Task: estimate the DFT (r2SCAN) result for cubic Ir4Tm3Ge13 (#223).
Answer: volume of the conventional unit cell (40 atoms) 713.6 Å³ and volume per atom 17.84 Å³

Q: What does r2SCAN+rVV10 give for Y3AsTe2 (P-3m1)?
A: The cell volume (6 atoms) is 164.5 Å³ and the volume per atom is 27.41 Å³.

Task: estimate the HSE12s result for tetragonal ZnMgO2 (#123).
Answer: unit-cell volume 37.53 Å³, number of atoms in the cell 4 and volume per atom 9.383 Å³

Q: What does DFT-PBEsol give for ThIrPd2 (P4/mmm)?
A: The unit-cell volume (Z = 2) is 141.3 Å³.

Task: estimate the r2SCAN+rVV10 result for C2H8Mn2N2Se2 (Pbca).
Answer: unit cell volume 761.6 Å³ and number of atoms in the cell 64

Task: estimate the DFT-PBEsol result for β′-ZnAu.
Answer: unit cell volume (Z = 1) 30.65 Å³

Q: What does PET-OMAD-S (machine-learned potential) give for monoclinic IrY2Si2 (#12)?
A: The unit cell volume (Z = 4) is 382.0 Å³.

Task: estimate the optB88-vdW result for rhombohedral NbLi2PO6 (#146).
Answer: cell volume (hexagonal axes) 288.7 Å³ and number of atoms in the cell 30

Task: estimate the DFT (r2SCAN) result for Ta4Mo (I4/m).
Answer: unit cell volume (10 atoms) 175.9 Å³

Q: What does DFT (r2SCAN) give for Mg5Ag (R32)?
A: The cell volume (hexagonal axes) is 372.1 Å³ and the number of atoms in the cell is 18.

Q: What does PET-OMat-S+D3(BJ) (machine-learned potential) give for chalcopyrite ZnSnN2 (I-42d)?
A: The volume of the unit cell is 217.8 Å³ and the number of atoms in the cell is 16.

Task: estimate the DFT-PBEsol result for Ir2Co2PdAl5 (C2/m).
Answer: volume of the unit cell 257.1 Å³ and number of formula units Z 2

Q: What does r2SCAN+rVV10 give for triclinic Ga2CdS2Se2 (#1)?
A: The unit-cell volume is 167.6 Å³, the number of formula units Z is 1 and the volume per atom is 23.95 Å³.

Task: estimate the DFT (r2SCAN) result for tetragonal WHf2Si2 (#127).
Answer: cell volume V 165.1 Å³ and number of atoms in the cell 10

Q: What does DFT-PBEsol give for monoclinic Cd4S3Te (#8)?
A: The unit cell volume is 431.3 Å³ and the number of formula units Z is 2.

Task: estimate the DFT (r2SCAN) result for orthorhombic sodium copper trifluoride (NaCuF3) (#62).
Answer: cell volume V (20 atoms) 232.0 Å³